Calculated properties

When AcBi12Sc11O36 in P1 is calculated with r2SCAN, the compression modulus is 94 GPa.
When RuPt5 in P4/mmm is calculated with r2SCAN, the interband part of Im ε(ω) at a photon energy of 0.5 eV is 269, the interband part of Im ε(ω) at a photon energy of 0.75 eV is 129, the interband part of Im ε(ω) at a photon energy of 1 eV is 63, the interband part of Im ε(ω) at a photon energy of 1.25 eV is 41, the interband part of Im ε(ω) at a photon energy of 1.5 eV is 31 and the interband part of Im ε(ω) at a photon energy of 2 eV is 24.
When VRhPt2 in P4/mmm is calculated with r2SCAN, the N(E_F) is 0.97 per eV per atom.
We ran r²SCAN+rVV10 on TaC(100) [Fm-3m]/AgAlTe2(103) [I-42d] (remark: this method failed a lab check: work of separation) and found that its separation work is 0.788 J/m^2.
When a (001) film of NiGaO3 (about 9 Å thick ({0001} on the underlying hexagonal axes), with In for the outermost Ga) is calculated with HSE06, the net spin moment is 0.20 μB per atom.
We ran r²SCAN+D4 on C6H4P4N2F8 in P-1 and found that its compression modulus is 8 GPa.
We ran r2SCAN on MgZn3Se4 in P-43m (temperature: 300 K) and found that its median phonon mean free path for heat conduction is 100 nm, its thermal-conductivity-weighted median phonon group velocity is 2.1 km/s and its τ_median of heat-conducting phonons is 46 ps.
When the 119Sn nuclear gamma resonance (NGR) spectrum of AgZnSn in C2/m is calculated with r2SCAN, the Sn isomer shift relative to CaSnO3 or SnO2 is 2.48 mm/s, the quadrupole splitting ΔE_Q of Sn is -0.50 mm/s, the electric field gradient (EFG) V_zz at tin nuclei is 5.85 ×10²¹ V/m² and the electric field gradient asymmetry η at the tin nucleus is 0.41.